Simulation summary

Compound  Space group  Method  Result
ZnCr4Se8 (zinc chromium selenide)  F-43m  DFT-r2SCAN  mean Bader charge (Zn) 0.81 e; mean Bader charge (Cr) 1.24 e; mean Bader charge (Se) -0.72 e
V2RhPtH (vanadium rhodium platinum hydride)  P4/mmm  DFT-r2SCAN  unscreened plasma energy of free electrons 5.15 eV; least unscreened plasma energy over polarisations 4.81 eV; lowest plasmon 11.77 eV; sunlight absorbed by an opaque piece 37 %; daylight through a 10 nm film 11 %; width of hyperbolic range 0.00 eV